Q: What does DFT (r2SCAN) give for the Sc-Ir-Ga compound Sc₂IrGa₈ (space group #123)?
A: The volume of the conventional unit cell is 186.8 Å³ and the number of atoms in the cell is 11.

Task: estimate the DFT (r2SCAN) result for ordered Hf₂.₅Ti₀.₅Rh₂ (space group #123).
Answer: volume of the conventional unit cell (10 atoms) 176.2 Å³

Q: What does DFT-PBEsol give for Cd2SSe (space group R-3m)?
A: The volume of the conventional unit cell (hexagonal axes) is 253.0 Å³ and the number of formula units Z is 3.

Q: What does DFT (r2SCAN) give for the lutetium indium gallium oxide Lu₃In₂Ga₇O₁₈ (space group #8)?
A: The volume of the conventional unit cell is 739.8 Å³ and the number of formula units Z is 2.

Q: What does DFT-PBE give for the barium lead titanium oxide BaPbTi₂O₆ (space group #160)?
A: The volume of the conventional unit cell (hexagonal axes, Z = 3) is 394.8 Å³.

Q: What does SevenNet-l3i5 (machine-learned potential) give for cadmium metastannate (space group #62)?
A: The volume of the conventional unit cell (20 atoms) is 253.9 Å³.

Q: What does DFT-PBE give for the tantalum vanadium nitride TaVN₂ (space group #174)?
A: The volume of the conventional unit cell (12 atoms) is 124.9 Å³.

Q: What does PBEsol+D3(BJ) give for Ca₃SiO (space group #74)?
A: The volume of the conventional unit cell is 388.8 Å³ and the number of formula units Z is 4.

Q: What does PBEsol+D3(BJ)+SOC give for Ga3Al2Sb5 (space group I-4m2)?
A: The volume of the conventional unit cell is 557.6 Å³ and the number of formula units Z is 2.

Task: estimate the DFT-PBEsol result for CuAl6 (space group I4/mmm).
Answer: volume of the conventional unit cell (Z = 2) 214.4 Å³

Task: estimate the MACE-MPA-0 (machine-learned potential) result for the strontium rhodium zinc nitride Sr₂RhZnN (space group #123).
Answer: volume of the conventional unit cell 114.9 Å³ and number of formula units Z 1

Q: What does PET-OMAD-S (machine-learned potential) give for YLuPAsO₈ (space group #119)?
A: The volume of the conventional unit cell is 296.8 Å³, the number of formula units Z is 2 and the volume per atom is 12.36 Å³.